Calculated properties

Na4Au2I5Cl (C2/m)
functional: SevenNet-l3i5 (machine-learned potential)
volume of the unit cell: 759.9 Å³
number of formula units Z: 2